Simulation summary

DFT (r2SCAN) predicts that SrB₂S₃O₁₃ in #62 has an energy separation between the two highest valence bands of 0.00 eV.
r²SCAN+rVV10 gives C₁₇H₁₄O₇ in #2 an energy separation between the two highest valence bands of 0.07 eV.
r²SCAN+rVV10 gives BaAgAuSiTe₄ in #5 an energy separation between the two highest valence bands of 1.10 eV.
DFT (r2SCAN) predicts that CuIn₂PS₂ in #119 has an energy separation between the two highest valence bands of 0.00 eV.
r²SCAN+rVV10 predicts that RbCuTe in #187 has an energy separation between the two highest valence bands of 0.00 eV.
DFT (r2SCAN) gives KAg2Hg2F7 in Imm2 an energy separation between the two highest valence bands of 0.00 eV.
DFT (r2SCAN) gives RbK2YV2O8 in P-3m1 an energy separation between the two highest valence bands of 0.00 eV.
r²SCAN+rVV10 gives Li2InGaTe4 in I-4 an energy separation between the two highest valence bands of 0.06 eV.
r²SCAN+rVV10 predicts that Cs₂CaHgCl₆ in #225 has an energy separation between the two highest valence bands of 0.00 eV.
r²SCAN+rVV10 gives C6H8O4 in P1 an energy separation between the two highest valence bands of 0.59 eV.
r²SCAN+rVV10 predicts that K₆Po₂Se in #71 has an energy separation between the two highest valence bands of 0.00 eV.
DFT (r2SCAN) gives Rb2Li14Hf3O14 in Immm an energy separation between the two highest valence bands of 0.00 eV.